[PBEsol] orthorhombic TiRuSi [#62], germanium incorporated on the silicon sublattice, 1 in 8: density of states within about 0.4 eV of the Fermi level = 0.589 states/eV per atom
[r2SCAN-L] rhombohedral Mg2Ni3B [#166]: density of states within about 0.4 eV of the Fermi level = 0.471 states/eV per atom
[r2SCAN+D3(BJ)] TaPtSe4 [C2/c] (remark: doubtful: the cell's symmetry or starting geometry may have kept it from a lower structure): density of states within about 0.4 eV of the Fermi level = 0.464 states/eV per atom, energy relative to the P-3m1 order with 0% unlike pairs = 88.99 meV/atom
[LDA] rhombohedral Y8As4PSe3 [#166]: density of states within about 0.4 eV of the Fermi level = 0.296 states/eV per atom